{"formula": "RbLaHgTe3", "sg": "Cmcm", "xc": "r²SCAN+rVV10", "electron density of states mass [m_e]": 0.25, "effective density of conduction states at 300 K [per cm³]": 3.2e+18, "distance to the next conduction band [eV]": 0.73, "hole mass [m_e]": 0.61, "hole density of states mass [m_e]": 0.86, "effective density of valence states at 300 K [per cm³]": 2e+19}
{"formula": "Rb2Nd(NO3)5·4H2O", "sg": "Cc", "xc": "r2SCAN meta-GGA", "electron density of states mass [m_e]": 19, "effective density of conduction states at 300 K [per cm³]": 2.1e+21, "distance to the next conduction band [eV]": 0.00, "hole mass [m_e]": 47, "hole density of states mass [m_e]": 15, "effective density of valence states at 300 K [per cm³]": 1.4e+21}
{"formula": "Ni3Au2In2", "sg": "R-3m", "xc": "r2SCAN meta-GGA", "resistivity times mean free path along worst axis [×10⁻¹⁶ Ω m²]": 9.29}
{"formula": "Sr2Ir3AuGe4", "sg": "P-4m2", "xc": "r2SCAN meta-GGA", "energy of formation [eV per atom]": -0.56}
{"formula": "AgZnCr4S8", "sg": "F-43m", "xc": "r2SCAN meta-GGA", "rms displacement along one axis at 0 K (Ag) [Å]": 0.043, "rms displacement along one axis at 0 K (Zn) [Å]": 0.046, "rms displacement along one axis at 0 K (Cr) [Å]": 0.044, "rms displacement along one axis at 0 K (S) [Å]": 0.049}
{"formula": "a-GeSbSe (atomic ratio Ge:Sb:Se = 26:35:39)", "xc": "r²SCAN+rVV10", "remark": "a learned potential made the glass; this method failed its lab check; its conductivities tend to be low", "Allen-Feldman thermal conductivity at 300 K [W/(m K)]": 0.161, "thermal diffusivity at 300 K [mm²/s]": 0.117}
{"formula": "Hf5Sn2", "sg": "Cmcm", "xc": "r2SCAN meta-GGA", "permittivity at 633 nm (ε1)": 1.2, "permittivity at 633 nm (ε2)": 21}
{"formula": "HfFePtAl", "sg": "F-43m", "xc": "r²SCAN + SOC", "orbital moments (spins along c, Pt) [μB]": 0.030}